Experimental results

compound	cell volume V (experimental) [Å³]
La2O2Se (hexagonal La2O3 type, P-3m1, 5 atoms per cell)	102